## MoGaO$_{3}$ [#15]
DFT-PBEsol results
remark: not the ground state
cell volume V: 512.8 Å³
number of formula units Z: 8

## PbBe$_{7}$S$_{5}$Se$_{3}$ [#156]
GAM results
volume of the conventional unit cell: 288.2 Å³
number of atoms in the cell: 16

## HfMo$_{2}$Mn$_{9}$ [#8]
DFT-r2SCAN results
unit cell volume: 335.8 Å³
number of atoms in the cell: 24
volume per atom: 13.99 Å³

## PbGeSTe [Cm]
DFT-HSE06 results
unit cell volume: 445.2 Å³
number of formula units Z: 4

## Ni$_{6}$Fe$_{3}$Si$_{3}$O$_{16}$ [#5]
DFT-HSE06 results
unit cell volume: 539.8 Å³
number of formula units Z: 2
volume per atom: 9.640 Å³

## Ir$_{2}$Si$_{3}$ [#116]
MACE-MPA-0 (machine-learned potential) results
unit cell volume (Z = 4): 281.9 Å³
volume per atom: 14.09 Å³

## Cd5S4Se [R3m]
Stillinger-Weber (force field) results
cell volume (hexagonal axes, 30 atoms): 761.6 Å³
volume per atom: 25.39 Å³

## Ba$_{2}$MgP$_{2}$ [#72]
DFT-r2SCAN results
unit cell volume: 601.8 Å³
number of atoms in the cell: 20
volume per atom: 30.09 Å³

## SnSi$_{4}$Ge$_{4}$C [#8]
GFN1-xTB (tight binding) results
unit cell volume (20 atoms): 413.5 Å³

## Ca$_{2}$MnVO$_{6}$ [#14]
DFT-r2SCAN results
cell volume V (Z = 2): 208.2 Å³

## Y$_{2}$Ta$_{3}$NbGe$_{4}$ [#21]
DFT-r2SCAN results
cell volume V: 388.4 Å³
number of formula units Z: 2

## C16 NiZr$_{2}$
DFT-r2SCAN results
conventional cell volume (Z = 4): 219.4 Å³

## Mg$_{4}$SSe$_{2}$Te [#42]
N12 results
unit cell volume: 840.2 Å³
number of formula units Z: 4

## BiCl$_{3}$ [#63]
DFT-r2SCAN results
unit-cell volume (16 atoms): 422.1 Å³

## NaMnWBr6 [P312]
r2SCAN+U results
unit-cell volume (9 atoms): 272.2 Å³

## Rb5AgO2Se [P4/mmm]
DFT-HSE06 results
conventional cell volume (Z = 1): 296.6 Å³